According to vdW-DF3-opt2, PtPd3Ga4 (R3) has an E_form of -0.6 eV per atom. According to DFT-r2SCAN, orthorhombic Sc2IrCuAl4 (Amm2) has a rigidity modulus of 69.0 GPa, an elastic modulus (E) of 173 GPa, a Poisson ratio (ν) of 0.25, a mass per unit volume of 5.64 g/cm3, a modulus of hydrostatic compression of 116 GPa and an A^U of 0.51. At the DFT-HSE06 level, K2UGeO6 (P42/m) shows a calculated minimum direct band gap of 4.34 eV, a calculated band gap in the presence of spin-orbit coupling of 4.07 eV and a calculated min. direct gap (incl. SOC) of 4.07 eV. According to DFT-r2SCAN, the Ru 3d core level of Ba3MgRuIrO9 (P-3m1) (reference: ruthenium, in space group 194) has a binding energy relative to the valence band maximum of 282.04 eV and an initial-state contribution to the binding energy shift of 1.93 eV. According to r2SCAN+rVV10, monoclinic OsO3F2 (P21/c) (absolute temperature 300 K) has a median speed of heat-carrying phonons along the highest-κ direction of 1.2 km/s and a median lifetime of the phonons responsible for heat conduction along the easiest heat-flow direction of 5.3 ps. At the DFT-r2SCAN level, trigonal MgZn2N2 (P-3m1) (remark: without LO-TO splitting) shows a top zone-centre optical mode of 448 cm^-1. At the DFT-r2SCAN level, orthorhombic YNi4Si (Cmmm) shows an electrical resistivity along the a axis at 300 K of 19 micro-ohm cm, an electrical resistivity along the b axis at 300 K of 12 micro-ohm cm and a c-axis resistivity at 300 K of 15 micro-ohm cm. According to r2SCAN with spin–orbit coupling, p-type conduction in α-TaO(PO4) has a 600 K Seebeck coefficient when doped to 1e+18 carriers per cubic centimeter of 813 μV/K, a 600 K Seebeck coefficient when doped to 1e+19 carriers per cubic centimeter of 614 μV/K, a 600 K Seebeck coefficient when doped to 1e+20 carriers per cubic centimeter of 416 μV/K and a 600 K Seebeck coefficient when doped to 1e+21 carriers per cubic centimeter of 222 μV/K. According to r2SCAN+rVV10, InTaSe2 (P-6m2) has an E_form of -0.7 eV per atom. According to DFT-r2SCAN, hexagonal Ta2Mn3Fe (P63/mmc) has an E_form of -0.1 eV per atom. According to r2SCAN+rVV10, CrTeSe4 (P2/m) (at 300 K) (remark: metallic, and in good metals electrons carry most of the heat; the lattice part leaves out scattering by electrons, so may be too high) has a grain-interior phonon thermal conductivity parallel to a at 100 nm grain size of 0.83 W/(m·K), a b-axis κph within one 100 nm crystallite of 8.4 W/(m·K) and a lattice contribution to the thermal conductivity along c within one grain of size 100 nm of 6.0 W/(m·K). At the revTPSS level, cubic Ce3Pd3Bi4 (I-43d) shows a calculated electronic band gap of 0.2 eV.